According to PBEsol, a Cd-on-Si substitution in tetragonal Pt₂Si (1 out of 8) (remark: doubtful: the cell's symmetry or starting geometry may have kept it from a lower structure) has a density of states within about 0.4 eV of the Fermi level of 0.362 states/eV per atom.
According to r²SCAN, Ru₂PdAl₂ [Fmm2, orthorhombic] has a density of states within about 0.4 eV of the Fermi level of 0.897 states/eV per atom and a highest zone-centre vibration of the computed cell of 367.5 cm⁻¹.
At the LDA level, In₄HgTe₃ [Cmmm, orthorhombic] shows a density of states within about 0.4 eV of the Fermi level of 0.412 states/eV per atom.
According to rev-vdW-DF2, HfTiBr6 [P-31m] has a density of states within about 0.4 eV of the Fermi level of 0.513 states/eV per atom.
According to r²SCAN+rVV10, a neutral P vacancy in Sc₄PS₄ [I4/m, tetragonal] (cell size N_atoms = 36) has a density of states within about 0.4 eV of the Fermi level of 0.403 states/eV per atom.
According to HSE06, BaPtMnGa [Cm, monoclinic] has a density of states within about 0.4 eV of the Fermi level of 0.382 states/eV per atom, a spin polarisation near the Fermi level of 11.62 % and a largest spin moment on one atom of 4.268 μB.
According to LDA, V₁₀NiPt [P1̄, triclinic] has a density of states within about 0.4 eV of the Fermi level of 1.011 states/eV per atom.
At the vdW-DF2 level, MoSi₃C₄ [Fmm2, orthorhombic] (ordered, space group Aem2) shows a density of states within about 0.4 eV of the Fermi level of 0.212 states/eV per atom, a spin polarisation near the Fermi level of 45.88 % and a largest spin moment on one atom of 1.458 μB.
According to LDA (VWN), Ir₂GaSn [P6̄m2, hexagonal] has a density of states within about 0.4 eV of the Fermi level of 0.488 states/eV per atom.
According to r²SCAN+D3(BJ)-ATM, a Zr-on-Hf substitution in HfTaV₂Ge₂ [P4mm, tetragonal] (1 out of 4) has a density of states within about 0.4 eV of the Fermi level of 0.427 states/eV per atom.
According to r²SCAN, a H-on-N substitution in WC-type TaN (doped with 12.5% hydrogen) has a density of states within about 0.4 eV of the Fermi level of 0.311 states/eV per atom.
At the vdW-DF2 level, ZrTiPt2Si4 [C2/m] (2 + 2 superlattice) shows a density of states within about 0.4 eV of the Fermi level of 0.318 states/eV per atom.